DFT results

r2SCAN+rVV10 run on CsAgGa2I8 (space group P-3) finished: electric field gradient (EFG) V_zz at gallium nuclei = -0.59 ×10²¹ V/m², Ga quadrupolar asymmetry parameter η_Q = 0.00, size of the Ga NMR quadrupolar coupling C_Q = 2.45 MHz, maximum gallium nuclear quadrupole resonance (NQR) frequency = 1.22 MHz
DFT (r2SCAN) run on ScMg3Pt3 (space group Cmmm) finished: DOS at E_F with SOC = 0.33 per eV per atom, SOC-corrected cohesive energy = 4.36 eV per atom
DFT (r2SCAN) run on MgAu2 (space group Cmcm) finished: Au 5d partial density of states at the Fermi level per eV per Au atom = 0.056
r2SCAN+rVV10 run on RbPd2Se3 (space group P-3m1) finished: E_hull = 8 meV per atom, atomisation energy per atom = 3.65 eV per atom, theoretical density = 5.64 g/cm^3
DFT (r2SCAN) run on Na5ICl4 (space group R-3m) finished: incompressibility = 25 GPa
Stillinger-Weber (force field) run on Hg3Se2Te (space group Cc) finished: V/N = 29.9 A^3/atom
r2SCAN+rVV10 run on P-3m1 ZrSe2(0001) deposited on P-3m1 ZrS2(0001) finished: interface separation energy = 0.328 J m⁻², minimum interfacial distance = 3.62 Å, interface dipole potential = 0.0549 eV
hybrid DFT (HSE06) run on Ba2Mo2PO5 (space group P4/mmm) finished: enthalpy of formation = -1.88 eV per atom
r2SCAN with HSE06 band edges run on ε-silver vanadium oxide, nitrogen at the oxygen position, site 4i at 0.32 0 0.36 (remark: further charges may be stable) finished: spectral width of the emission at room temperature (h⁺ capture, initial q = -1) = 0.38 eV
PBEsol+DMFT run on Ni5PtAl2 (space group I4/mmm) finished: max. long-lived d moment (PM state) = 0.183 μ_B, highest instantaneous on-site magnetic moment of the d electrons = 1.006 μ_B, QP mass enhancement = 1.681
DFT (r2SCAN) run on Hf3Rh4Ge2Si2 (space group Immm) finished: plasma frequency = 3.22 eV, root-mean-square Fermi velocity = 3.71 ×10⁵ m/s, bulk resistivity × electron mean free path = 20.5 ×10⁻¹⁶ Ω m², ħω_p,min = 2.38 eV, maximum Drude plasma frequency = 4.24 eV, product of bulk resistivity and mean free path (ρ_0λ) along the optimal axis = 13.2 ×10⁻¹⁶ Ω m²
DFT-PBEsol run on Pb2CGe (space group I-42d) finished: enthalpy of formation = 0.94 eV per atom